La2Ga2Si (space group C2/m) was studied in DFT-r2SCAN, where its permittivity at 633 nm (ε1) equals 0.92 and its permittivity at 633 nm (ε2) equals 16.
Within DFT-PBEsol, InLu2 (space group P63/mmc) is found to have a lowest optical phonon at the zone centre (negative if imaginary) of 46.59 cm⁻¹.
Within r2SCAN+rVV10 shifted to the HSE06 gap, ZrLiCsBr6 (space group P-31c) is found to have a refractive index at 589 nm (across c) of 1.87 and a refractive index at 589 nm (along c) of 1.86.
Within r2SCAN+rVV10, glassy Si0.64Mg0.36O0.46N0.79 (remark: a learned potential made the glass; this method failed its lab check; its conductivities tend to be low) is found to have a Allen-Feldman thermal conductivity at 300 K of 1.21 W/(m K) and a thermal diffusivity at 300 K of 0.548 mm²/s.